Calculated properties

At the r²SCAN with HSE06 band edges level, the Va_{Mo} defect in MoSrN₃ (P1) (site 1a at 0.48 0.51 0.98) (remark: further charges may be stable) shows an E(+/0) - E_VBM of 1.41 eV and an E_CBM - E(+/0) of 0.01 eV.